Calculations on Pd3ZrGe2 (Pmc21) with r2SCAN yield a Zr-4d N(EF) per eV per Zr atom of 1.21, a Pd-4d N(EF) per eV per Pd atom of 0.36, a Ge-4s N(EF) per eV per Ge atom of 0.035 and a Ge-4p N(EF) per eV per Ge atom of 0.41.
Calculations on Sr4Ba11 (P42/mnm) with r2SCAN yield a Ba-5d N(EF) per eV per Ba atom of 1.01 and a Sr-4d N(EF) per eV per Sr atom of 0.49.
Calculations on CuNiScY (F-43m) with r2SCAN yield an Y-4d N(EF) per eV per Y atom of 0.73, a Sc-3d N(EF) per eV per Sc atom of 0.76, a Ni-3d N(EF) per eV per Ni atom of 0.51 and a Cu-3d N(EF) per eV per Cu atom of 0.12.
With r2SCAN, we obtain for Sn4AuRh2 (R-3m) a Rh-4d N(EF) per eV per Rh atom of 0.40, an Au-5d N(EF) per eV per Au atom of 0.091, a Sn-5s N(EF) per eV per Sn atom of 0.073 and a Sn-5p N(EF) per eV per Sn atom of 0.32.
Calculations on LaZn2AsN (Cmcm) with r2SCAN yield a La-5d N(EF) per eV per La atom of 0.23, a La-4f N(EF) per eV per La atom of 0.051, a Zn-3d N(EF) per eV per Zn atom of 0.005, an As-4s N(EF) per eV per As atom of 0.020, an As-4p N(EF) per eV per As atom of 0.098 and a N-2p N(EF) per eV per N atom of 0.032.
With r2SCAN, we obtain for AlGa2Ir2CoZr3 (Amm2) a Zr-4d N(EF) per eV per Zr atom of 0.55, a Co-3d N(EF) per eV per Co atom of 0.44, an Ir-5d N(EF) per eV per Ir atom of 0.37, a Ga-4s N(EF) per eV per Ga atom of 0.013, a Ga-4p N(EF) per eV per Ga atom of 0.34 and an Al-3p N(EF) per eV per Al atom of 0.34.
With r2SCAN, we obtain for CrMn2AsN (I-42m) a Cr-3d N(EF) per eV per Cr atom of 0.38, a Mn-3d N(EF) per eV per Mn atom of 0.34, an As-4s N(EF) per eV per As atom of 0.019, an As-4p N(EF) per eV per As atom of 0.27 and a N-2p N(EF) per eV per N atom of 0.071.
Calculations on Zn9Y3Ge2 (Immm) with r2SCAN yield an Y-4d N(EF) per eV per Y atom of 0.73, a Zn-3d N(EF) per eV per Zn atom of 0.009, a Ge-4s N(EF) per eV per Ge atom of 0.024 and a Ge-4p N(EF) per eV per Ge atom of 0.17.
With r2SCAN, we obtain for Zn3Zr2Y (P4/mmm) an Y-4d N(EF) per eV per Y atom of 1.13, a Zr-4d N(EF) per eV per Zr atom of 0.81 and a Zn-3d N(EF) per eV per Zn atom of 0.013.
With r2SCAN, we obtain for Ru2CeP2 (I4/mmm) a Ce-5d N(EF) per eV per Ce atom of 0.40, a Ce-4f N(EF) per eV per Ce atom of 1.56, a Ru-4d N(EF) per eV per Ru atom of 0.35 and a P-3p N(EF) per eV per P atom of 0.12.
With r2SCAN, we obtain for Y4Ag3 (I4/mmm) an Y-4d N(EF) per eV per Y atom of 0.81 and an Ag-4d N(EF) per eV per Ag atom of 0.036.
Calculations on La3CoIn (R-3c) with r2SCAN yield a La-5d N(EF) per eV per La atom of 0.69, a La-4f N(EF) per eV per La atom of 0.11, a Co-3d N(EF) per eV per Co atom of 0.29, an In-5s N(EF) per eV per In atom of 0.012 and an In-5p N(EF) per eV per In atom of 1.09.